Computed values

Compound & Symmetry & System & Method & Remark & Result \\
\hline
AgNi2F6 & P-1 & - & r2SCAN+U & - & elastic constant (C44) 29.8 GPa; elastic constant (C55) 24.7 GPa; elastic constant (C66) 12.7 GPa; elastic constant (C14) -1.0 GPa; elastic constant (C15) 7.2 GPa; elastic constant (C16) -0.7 GPa \\
Pt6Si5 & P2_1/m & - & r2SCAN meta-GGA & - & bulk modulus 197 GPa \\
La2Pd4Ge3As & P-4m2 & - & r2SCAN meta-GGA & - & volume 19.6 Å³ per atom \\
Ag2SbSe2S & Cmc2_1 & - & r2SCAN+rVV10 & - & states at Fermi level with spin-orbit coupling 0.75 per eV per atom \\
CeCuNpS4 & P2_1/m & - & r2SCAN meta-GGA & - & calculated band gap 0.00 eV \\
HfI4 & C2/c & interstitial Li & HSE06 hybrid DFT & further charges may be stable & transition level above valence band (+1/0) 2.27 eV; transition level below conduction band (+1/0) 0.59 eV \\
Ra2NiCl6 & Fm-3m & - & r2SCAN+U+rVV10 & - & energy above hull 0.0 meV/atom; density 5.29 g/cm³; formation energy with spin-orbit coupling -2.288 eV/atom \\
BaYAgO3 & P21/m & at 300 K & r2SCAN meta-GGA & - & lattice thermal conductivity (a) 2.7 W/(m K); lattice thermal conductivity (b) 3.6 W/(m K); lattice thermal conductivity (c) 3.1 W/(m K) \\
ScCa2BiO6 & R3 & +3.38% shear strain between [0001] and [11-20] & HSE06 hybrid DFT & - & calculated smallest direct gap 3.933 eV \\
Ca2SnMg2Se5 & I4mm & - & r2SCAN+rVV10 & - & calculated band gap 0.50 eV \\
BSe & P-3m1 & - & HSE06 hybrid DFT & - & calculated layer band gap 3.86 eV \\
ordered In0.125Ga0.875As & F-43m & Ga self-interstitial (Ga_i), growth conditions giving the lowest defect formation energy & r2SCAN with HSE06 band edges & - & formation energy with Fermi level at valence band top (charge +2) 2.14 eV; formation energy with Fermi level at valence band top (charge +1) 2.11 eV; formation energy with Fermi level at valence band top (charge 0) 3.15 eV \\
AlTc3O12 & R3c & - & r2SCAN shifted to the HSE06 gap & - & refractive index at long wavelengths 1.96; electronic permittivity 3.83; refractive index at 589 nm 2.03; birefringence at long wavelengths 0.047; birefringence at 589 nm 0.054; Abbe number 19 \\
C16H19ClO2S & P-1 & - & r2SCAN+rVV10 & - & electron mass (along a) 0.92 m_e; electron mass (at 11° from [01−1]) 18 m_e \\
ScMgHfFe & P4mm & - & r2SCAN meta-GGA & - & interband ε2 (0.5 eV) 47; interband ε2 (0.75 eV) 61; interband ε2 (1 eV) 28; interband ε2 (1.25 eV) 20; interband ε2 (1.5 eV) 23; interband ε2 (2 eV) 20 \\
AgNbS4 & P1 & - & HSE06 hybrid DFT & - & calculated least direct gap 2.00 eV; calculated band gap with spin-orbit coupling 1.95 eV \\